{"compound": "AlB7N8", "space_group": "Cm, #8", "method": "PBE+D3(BJ)", "unit cell volume (32 atoms) [Å³]": 310.0}
{"compound": "Al2BaSe2S2", "space_group": "Cccm, #66", "method": "r2SCAN+rVV10", "unit cell volume [Å³]": 756.6, "number of atoms in the cell": 28}
{"compound": "Sr3Na3AsSb2", "space_group": "P-62m, #189", "method": "GGA-PBEsol", "unit cell volume [Å³]": 267.4, "number of atoms in the cell": 9, "volume per atom [Å³]": 29.72}
{"compound": "AgFr2Cl6", "space_group": "Fm-3m, #225", "method": "PET-MAD-S 1.6 (machine-learned potential)", "unit cell volume (Z = 4) [Å³]": 1085, "volume per atom [Å³]": 30.13}
{"compound": "Sr6Ge", "space_group": "P21/c", "method": "r2SCAN meta-GGA", "unit cell volume (56 atoms) [Å³]": 2669, "volume per atom [Å³]": 47.66}
{"compound": "K2Cu3As3O12", "space_group": "I-4, #82", "method": "r2SCAN meta-GGA", "unit cell volume [Å³]": 608.4, "number of atoms in the cell": 40, "volume per atom [Å³]": 15.21}
{"compound": "orthorhombic InAgSe2", "method": "GGA-PBEsol", "unit cell volume [Å³]": 436.8, "number of formula units Z": 4}
{"compound": "AuIr2La3Mg3", "space_group": "P-62m, #189", "method": "GGA-PBEsol", "unit cell volume (9 atoms) [Å³]": 202.2}
{"compound": "La5Se2S5", "space_group": "C2/m, #12", "method": "r2SCAN meta-GGA", "unit cell volume (24 atoms) [Å³]": 669.4}
{"compound": "hexagonal Co2Ge", "space_group": "P6_3/mmc, #194", "method": "GGA-PBEsol", "unit cell volume [Å³]": 66.56, "number of formula units Z": 2}
{"compound": "Cu3Ag2", "space_group": "R-3m, #166", "method": "MACE-MPA-0 (machine-learned potential)", "unit cell volume (hexagonal axes, Z = 3) [Å³]": 219.7}
{"compound": "CuPt4Pd3", "space_group": "C2/m, #12", "method": "r2SCAN meta-GGA", "unit cell volume [Å³]": 235.2, "number of formula units Z": 2}
{"compound": "InZr2N MAX phase", "method": "r2SCAN meta-GGA", "unit cell volume (Z = 2) [Å³]": 139.9, "volume per atom [Å³]": 17.49}
{"compound": "RuMo", "space_group": "P-6m2, #187", "method": "PET-MAD-S 1.6 (machine-learned potential)", "unit cell volume [Å³]": 29.23, "number of atoms in the cell": 2}
{"compound": "AuGaSn", "space_group": "F-43m", "method": "SevenNet-l3i5 (machine-learned potential)", "unit cell volume [Å³]": 277.3, "number of atoms in the cell": 12, "volume per atom [Å³]": 23.11}
{"compound": "Ni4PtCo", "space_group": "Cmmm, #65", "method": "EAM (force field)", "unit cell volume [Å³]": 135.3, "number of atoms in the cell": 12}
{"compound": "CoRu7Nb2", "space_group": "P3m1, #156", "method": "PET-OMat-S (machine-learned potential)", "unit cell volume (Z = 1) [Å³]": 143.8}
{"compound": "AlTiSe", "space_group": "P4/nmm, #129", "method": "optB88-vdW", "unit cell volume [Å³]": 106.4, "number of atoms in the cell": 6}
{"compound": "VCrO4", "space_group": "C2, #5", "method": "r2SCAN meta-GGA", "unit cell volume (12 atoms) [Å³]": 129.1}
{"compound": "YNiBeSi", "space_group": "Cmcm", "method": "GGA-PBEsol", "unit cell volume (16 atoms) [Å³]": 238.6, "volume per atom [Å³]": 14.91}
{"compound": "Fr2PtF6", "space_group": "P-3m1", "method": "r2SCAN meta-GGA", "unit cell volume (Z = 1) [Å³]": 178.8}
{"compound": "ordered Sn0.75Si0.25O2", "space_group": "I-42m, #121", "method": "rigid-ion Morse (force field)", "unit cell volume (24 atoms) [Å³]": 259.5, "volume per atom [Å³]": 10.81}
{"compound": "ArTl2PdF6", "space_group": "I4/mmm", "method": "r2SCAN meta-GGA", "unit cell volume (Z = 2) [Å³]": 404.0}
{"compound": "beta-ZrNBr", "method": "rev-vdW-DF2", "unit cell volume (hexagonal axes) [Å³]": 337.8, "number of atoms in the cell": 18}